Simulation summary

r²SCAN+rVV10 predicts that HfGeSiO6 (P2, no. 3) has a unit cell volume of 161.5 Å³ and a number of formula units Z of 1.